Compound & Symmetry & Method & Result \\
\hline
Sn4SSeTe2 & Pmm2, no. 25 & MS-B86bl & volume of the conventional unit cell 233.5 Å³; number of atoms in the cell 8 \\
orthorhombic ordered HgS$_{0.5}$Se$_{0.5}$ & Pmc2$_{1}$ & PET-OMat-S+D3(BJ) (machine-learned potential) & volume of the conventional unit cell (8 atoms) 221.8 Å³ \\
trigonal SnSi$_{5}$C$_{4}$Ge$_{2}$ & P3m1 & r²SCAN & volume of the conventional unit cell 172.5 Å³; number of formula units Z 1; volume per atom 14.38 Å³ \\
rhombohedral AgBa$_{2}$TlI$_{6}$ & R3 & PET-MAD-S 1.6 (machine-learned potential) & volume of the conventional unit cell (hexagonal axes, 30 atoms) 1391 Å³ \\